Calculated properties

| Crystal | Symmetry | Method | Remark | Result |
|---|---|---|---|---|
| triclinic MnCu7Al4 | P-1, #2 | r²SCAN | - | Vzz(Mn) -1.24 ×10²¹ V/m²; quadrupole asymmetry parameter for manganese 0.35; absolute value of the nuclear quadrupole coupling constant of manganese 9.92 MHz; frequency of the uppermost Mn NQR line 2.91 MHz |
| Au2Zn3Sn2 | P63/mmc | r²SCAN | - | σ_abs/V for a small spherical nanoparticle in water at λ = 400–700 nm 11 μm²/μm³; σ_abs/V for a small spherical nanoparticle in water at λ = 700–1350 nm 3.5 μm²/μm³ |
| monoclinic MnP5O15 | P21/m, #11 | r2SCAN+U+rVV10 | - | Vzz(Mn) -4.80 ×10²¹ V/m²; quadrupole asymmetry parameter for manganese 0.11; absolute value of the nuclear quadrupole coupling constant of manganese 38.3 MHz; frequency of the uppermost Mn NQR line 11.5 MHz |
| Sn3Cd2HgTe6 | P3m1 | PBEsol | without LO-TO splitting | top zone-centre optical mode 151 cm⁻¹ |